Calculations on a neutral N interstitial (Nᵢ) in La₂Cr₂C₃ (C2/m) (pure-element reservoirs, 28-atom supercell) with r²SCAN+SOC (remark: doubtful: it includes the strain energy of another functional's geometry) yield a formation energy of -1.02 eV.
With r²SCAN with HSE06 band edges, we obtain for As on the Ga site (As_{Ga}) in CuAu-ordered Ga₂AsP (P4̄m2) (remark: further charges may be stable) a transition level above valence band (+2/+1) of 0.40 eV, a transition level below conduction band (+2/+1) of 1.50 eV, a transition level above valence band (+1/0) of 0.82 eV and a transition level below conduction band (+1/0) of 1.07 eV.
With r²SCAN+U, we obtain for MgMnP₂O₇ (P2₁/c) a bulk modulus of 118 GPa.
Calculations on Mg₂CdSeS₂ (Cmc2₁) with r²SCAN+rVV10 and r²SCAN yield a largest longitudinal e of 0.52 C/m², a largest longitudinal d of 10.9 pC/N, a largest shear d of 15.3 pC/N, a size of hydrostatic d of 0.5 pC/N, a largest longitudinal g of 142 mV m/N and a largest thickness coupling k2 of 4.3 %.
Calculations on Ca₃CdO₄ (Pmmm) (-0.5% (001) biaxial strain) with PET-OMAD-S+D3(BJ) (machine-learned potential) yield an energy relative to the unstrained cell of 0.510 meV/atom and a mean in-plane stress, positive in tension of -1.257 GPa.
Calculations on Te on Bi's site in La3Au3Bi4 (I-43d) with HSE06 hybrid DFT yield a transition level above valence band (+1/0) of 0.77 eV and a transition level below conduction band (+1/0) of 0.00 eV.
Calculations on LuNi₂SiH (Cmcm) with r2SCAN meta-GGA yield an absorption of a small sphere in water (400 to 700 nm) of 16 μm²/μm³ and an absorption of a small sphere in water (700 to 1350 nm) of 7.0 μm²/μm³.
With r²SCAN + SOC, we obtain for mobile holes (h⁺) in La₆MgSn₂S₁₄ (P3) a highest power factor over relaxation time (with a coefficient of at least 100 microvolt per K, 300 K) of 4.4 ×10¹⁰ W/(m K² s).
With r2SCAN meta-GGA, we obtain for Sc2Hf3Fe2 (C2/m) a nearest neighbours (Hf–Fe) of 2.60 Å and a nearest neighbours (Sc–Fe) of 2.67 Å.
With r2SCAN meta-GGA, we obtain for SrZrAsPO₈ (Cm) a density of 3.947 g/cm³, a mean distance to the nearest neighbour of 1.720 Å, a lattice constant a of 8.380 Å, a lattice constant b of 5.473 Å, a lattice constant c of 7.578 Å and a β of the conventional cell of 92.11 °.
Calculations on ZrTa2GaC2 (P63mc) with r2SCAN meta-GGA yield a resistivity at 300 K of 33.5 μΩ cm.
Calculations on CuSeO₄ (C222₁) with r²SCAN+U yield an energy above hull of 56 meV/atom and a density of 4.08 g/cm³.
With r²SCAN+rVV10, we obtain for (La₂O₃)₀.₃₆₁(ZrO₂)₀.₅₄₄(TeO₂)₀.₀₉₅ glass (remark: a learned potential made the glass) a harmonic heat capacity (500 K) of 0.427 J/(g K) and a harmonic heat capacity (600 K) of 0.438 J/(g K).
Calculations on Cd₃MnS₃Se (P4/mmm) with HSE06 hybrid DFT (remark: not the ground state; doubtful: it includes the strain energy of another functional's geometry) yield a formation energy of -0.70 eV/atom.
Calculations on SrBiBS4 (C2/m) with r²SCAN+rVV10 yield an electron mass (along b) of 0.20 m_e, an electron mass (at 3° from a) of 6.5 m_e and an electron mass (at 3° from the normal to the ab plane) of 8.8 m_e.
With r²SCAN+D3(BJ), we obtain for TeOCl₂ (Pca2₁) (remark: doubtful: it relaxed to a cell whose proportions differ from the given one's by over 8%) a lowest optical phonon at the zone centre (negative if imaginary) of 13.48 cm⁻¹.